Computed values

At the DFT (r2SCAN) level, MoAlB MAB phase (Cmcm) shows a Mo 4d orbital occupancy per atom of 5.4, a mean energy of the filled molybdenum 4d states measured from the Fermi level of -3.40 eV, an Al 3p orbital occupancy per atom of 2.1, a mean energy of the filled aluminum 3p states measured from the Fermi level of -4.56 eV, a B 2p orbital occupancy per atom of 2.4 and a mean energy of the filled boron 2p states measured from the Fermi level of -5.72 eV.

According to DFT (r2SCAN), Sc4RhAg2In (R-3m) has an In 5s orbital occupancy per atom of 1.3, a mean energy of the filled indium 5s states measured from the Fermi level of -6.03 eV, an In 5p orbital occupancy per atom of 2.9 and a mean energy of the filled indium 5p states measured from the Fermi level of -2.33 eV.

According to DFT (r2SCAN), LiNdGe (P-62m) has a Nd 5d orbital occupancy per atom of 2.1, a mean energy of the filled neodymium 5d states measured from the Fermi level of -1.74 eV, a Ge 4s orbital occupancy per atom of 1.4, a mean energy of the filled germanium 4s states measured from the Fermi level of -7.72 eV, a Ge 4p orbital occupancy per atom of 3.4 and a mean energy of the filled germanium 4p states measured from the Fermi level of -1.45 eV.

At the DFT (r2SCAN) level, K2AgS8O26 (P-1) shows a K 3p orbital occupancy per atom of 6.0, an occupied K 3p band center relative to the valence band maximum of -10.86 eV, an Ag 4d orbital occupancy per atom of 9.4, an occupied Ag 4d band center relative to the valence band maximum of -2.71 eV, a S 3p orbital occupancy per atom of 1.3 and an occupied S 3p band center relative to the valence band maximum of -6.73 eV.

According to DFT (r2SCAN), SrPd4In8 (I4/mmm) has a Pd 4d orbital occupancy per atom of 9.4, a mean energy of the filled palladium 4d states measured from the Fermi level of -3.21 eV, an In 5s orbital occupancy per atom of 1.1, a mean energy of the filled indium 5s states measured from the Fermi level of -5.92 eV, an In 5p orbital occupancy per atom of 2.1 and a mean energy of the filled indium 5p states measured from the Fermi level of -3.48 eV.

According to DFT (r2SCAN), MgRh3Ga2 (P6/mmm) has a Rh 4d orbital occupancy per atom of 8.4, a mean energy of the filled rhodium 4d states measured from the Fermi level of -2.18 eV, a Ga 4s orbital occupancy per atom of 1.2, a mean energy of the filled gallium 4s states measured from the Fermi level of -6.88 eV, a Ga 4p orbital occupancy per atom of 2.2 and a mean energy of the filled gallium 4p states measured from the Fermi level of -3.43 eV.

According to r2SCAN+rVV10, C13H9AuCl3N (P-1) has a C 2p orbital occupancy per atom of 2.8, an occupied C 2p band center relative to the valence band maximum of -4.87 eV, a Cl 3p orbital occupancy per atom of 5.4 and an occupied Cl 3p band center relative to the valence band maximum of -2.01 eV.

According to r2SCAN+rVV10, AcCdBiO (P4/nmm) has a Bi 6s orbital occupancy per atom of 1.7, an occupied Bi 6s band center relative to the valence band maximum of -11.15 eV, a Bi 6p orbital occupancy per atom of 4.1, an occupied Bi 6p band center relative to the valence band maximum of -2.43 eV, an O 2p orbital occupancy per atom of 4.6 and an occupied O 2p band center relative to the valence band maximum of -4.16 eV.